Calculated properties

PBEsol predicts that tetragonal GaHg2CuTe4 (I-4, no. 82) has a cell volume (Z = 2) of 486.5 Å³. vdW-DF2 gives Ga2Te2Se (Cm) a unit cell volume (20 atoms) of 683.8 Å³ and a volume per atom of 34.19 Å³. HSE06 predicts that LiBF4 (Cmcm) has a unit cell volume (Z = 4) of 268.7 Å³. r2SCAN+rVV10 predicts that tetragonal Fr2PCl5 (I4mm, no. 107) has a cell volume V (Z = 2) of 549.1 Å³. PBEsol predicts that MnNb (Pm-3m) has a unit cell volume (2 atoms) of 27.72 Å³. r2SCAN predicts that wurtzite ZnS has a cell volume of 78.35 Å³ and a number of atoms in the cell of 4. r2SCAN+D3(BJ)-ATM gives tetragonal Ga2SbP (P-4m2, no. 115) a conventional cell volume of 96.02 Å³ and a number of atoms in the cell of 4. PBEsol gives Pt3Ni5Ge3Si5 (Cm) a conventional cell volume (32 atoms) of 432.7 Å³. HSE06 predicts that NiAs-type PbPt has a unit cell volume (Z = 2) of 88.06 Å³. optB88-vdW gives monoclinic W18O49 a volume of the unit cell (67 atoms) of 899.1 Å³. r2SCAN predicts that tetragonal Co2Nb2SiGe (P-4m2, no. 115) has a volume of the conventional unit cell of 89.32 Å³ and a number of formula units Z of 1. PBEsol predicts that rhombohedral Zn4SnO5 (R3m, no. 160) has a unit cell volume (hexagonal axes, 30 atoms) of 385.4 Å³. PBE+D3(BJ) predicts that AlAs has a unit-cell volume of 185.1 Å³ and a number of formula units Z of 4. r2SCAN predicts that tetragonal AlPd6Li (P4/mmm, no. 123) has a conventional cell volume of 115.4 Å³, a number of formula units Z of 1 and a volume per atom of 14.42 Å³. r2SCAN predicts that tetragonal Ag2CaF8 (I422, no. 97) has a volume of the conventional unit cell (Z = 2) of 319.7 Å³. PBEsol gives tetragonal WSe3 (P4/nmm, no. 129) a unit cell volume of 267.8 Å³ and a number of formula units Z of 2.